Simulation summary

Calculations on triclinic H3BO3 [P-1] with r²SCAN+rVV10 yield a mean electron mass of 0.58 electron masses.
Calculations on Ga2Cu2PdNiHf2 [No. 115] with r²SCAN yield a permittivity at 633 nm (ε1) of 1.8 and a permittivity at 633 nm (ε2) of 17.
With r²SCAN+rVV10 with HSE06 band edges, we obtain for Al on Si's site in SiS2 [P21/c] (remark: further charges may be stable) a unpaired electrons (charge 0) of 1 and a unpaired electrons (charge -1) of 0.00.
With r²SCAN, we obtain for La2MnAl3 [P63/mmc] a nearest neighbours (Mn–Al) of 2.81 Å and a nearest neighbours (La–La) of 3.25 Å.
Calculations on GaFe5Ge2(101) surface [No. 139] with RPBE yield an adsorption energy of C by RPBE of 2.40 eV.
With HSE06, we obtain for AgSrBaAs [No. 216] a median energy of the optical transitions of 1.367 eV.
Calculations on Zr4Ni4AlGaSb2 [I-4] with PBEsol (remark: doubtful) yield a mean electron mass of 0.59 electron masses.
Calculations on LiVO2F2 [P21/m] with r²SCAN yield a quadrupole coupling size (V) of 7.58 MHz and a highest NQR line (V) of 1.48 MHz.
With r²SCAN, we obtain for Fe2Zr3Si4 [No. 12] a volume of 15.6 Å³ per atom.
Calculations on MnMoNbTa(110) surface [No. 99] (6.6 Å film) with PBEsol (remark: doubtful) yield a spin polarisation near the Fermi level of -11.70 %.
With r²SCAN+U, we obtain for Pt2MnMgO6 [No. 146] a density of 8.45 g/cm³ and an energy above competing phases of 92 meV/atom.
Calculations on ordered Mg0.25Zn0.75Te [No. 156] with PET-OMat-S (machine-learned potential) yield a lowest optical phonon at the zone centre (negative if imaginary) of 29.95 cm⁻¹.
With r²SCAN+rVV10, we obtain for Sn2PTe [No. 166] an absorption of a small sphere in water (400 to 700 nm) of 8.2 μm²/μm³ and an absorption of a small sphere in water (700 to 1350 nm) of 3.8 μm²/μm³.
Calculations on C13H10F2N2O3 [No. 2] with r²SCAN+rVV10 yield a mean Bader basin volume (C) of 9.2 Å³, a mean Bader basin volume (H) of 5.1 Å³, a mean Bader basin volume (O) of 17.6 Å³, a mean Bader basin volume (N) of 15.7 Å³ and a mean Bader basin volume (F) of 14.4 Å³.
With HSE06, we obtain for Ag2SiSe3 [No. 14] (-3.6% uniaxial strain along [010]) a longest distance from Si to its first shell of neighbours of 2.325 Å and a mean transverse strain of 1.414 %.
Calculations on the (001) surface of CsThCuPo3 [Cmcm] with r²SCAN+rVV10 yield a surface energy of 0.43 J/m².